crystal; space group; method; result
Zr5Al4; P63/mcm; r²SCAN; "cell volume V 357.5 Å³; number of atoms in the cell 18"
Hf2WAl2Ga; C2/m; HSE06; unit cell volume (12 atoms) 208.0 Å³
Sr2GaVO6; P4/mmm; PET-OMat-S (machine-learned potential); conventional cell volume (Z = 1) 120.0 Å³
CsScCdF6; P312; SevenNet-0 (machine-learned potential); "unit cell volume 190.7 Å³; number of formula units Z 1"
Mg2SnO4; C2/m; LDA; unit cell volume (14 atoms) 177.0 Å³
Zr2AlSi2; Immm; r²SCAN; unit cell volume (Z = 2) 171.6 Å³
V6PtGa; Pm-3; OFR2; unit cell volume (Z = 1) 107.1 Å³
LaFeSi; P4/nmm; PET-MAD-S 1.6 (machine-learned potential); "cell volume V 123.6 Å³; number of atoms in the cell 6"
InAl5As6; C222; PET-OMat-S+D3(BJ) (machine-learned potential); "conventional cell volume 566.7 Å³; number of formula units Z 2; volume per atom 23.61 Å³"
HfGeN2; R3m; PBEsol; volume of the unit cell (hexagonal axes, Z = 3) 156.4 Å³
HfTaSiO6; Imm2; SevenNet-0 (machine-learned potential); "volume of the unit cell (Z = 2) 178.0 Å³; volume per atom 9.891 Å³"
TiWP2; P-3m1; PBEsol+SOC; unit-cell volume (4 atoms) 57.42 Å³
PdTiNi2Ge2; P-6m2; PET-OMat-S (machine-learned potential); unit cell volume (6 atoms) 84.57 Å³
AgNCO; P2_1/m; r2SCAN+D3(BJ); volume of the unit cell (8 atoms) 115.7 Å³
Th5Sn4; P6_3/mcm; r2SCAN+rVV10; "unit cell volume (18 atoms) 531.4 Å³; volume per atom 29.52 Å³"
NbC; P-6m2; r²SCAN; unit cell volume (2 atoms) 23.19 Å³
antifluorite Na2S; Fm-3m; rVV10; volume of the conventional unit cell (12 atoms) 276.2 Å³
LaLuSeS; Cm; PET-MAD-S 1.6 (machine-learned potential); "volume of the unit cell 191.3 Å³; number of atoms in the cell 8"
Sc3GaO6; R3; PBE; "cell volume (hexagonal axes) 342.9 Å³; number of atoms in the cell 30; volume per atom 11.43 Å³"
Co8Pt3; C2/m; r²SCAN; volume of the unit cell (Z = 2) 268.8 Å³
CsSc3Th2S6; P-3m1; r²SCAN; "volume of the unit cell 269.6 Å³; number of atoms in the cell 12"
Cs2CaH2Cl2; I4/mmm; r2SCAN+rVV10; "volume of the conventional unit cell 389.9 Å³; number of formula units Z 2; volume per atom 27.85 Å³"
VGeSi; P3212; r²SCAN; unit cell volume (9 atoms) 121.0 Å³
GeC3; P-4m2; PET-OMAD-S (machine-learned potential); volume of the unit cell (4 atoms) 34.09 Å³
TaNbZn2; P4mm; PBEsol; "unit cell volume 65.09 Å³; number of formula units Z 1"
Ba4Ir2O9; P-3m1; MACE-MPA-0 (machine-learned potential); "volume of the conventional unit cell 254.5 Å³; number of formula units Z 1"
Mg5NiO6; C2/m; PET-OMat-S (machine-learned potential); "unit-cell volume 229.9 Å³; number of formula units Z 2; volume per atom 9.578 Å³"
LuTe; P4/nmm; optB88-vdW; unit cell volume (Z = 2) 110.4 Å³
cubic perovskite CsSnCl3; -; HSE06; "unit-cell volume 175.6 Å³; number of atoms in the cell 5; volume per atom 35.11 Å³"
Ag6PdF12; R-3; r²SCAN; "volume of the conventional unit cell (hexagonal axes) 835.6 Å³; number of formula units Z 3"
KAu6In4; P-6m2; r2SCAN+rVV10; unit cell volume (11 atoms) 238.7 Å³
MgSc2SiSe6; R-3; LDA; "conventional cell volume (hexagonal axes) 646.9 Å³; number of formula units Z 3"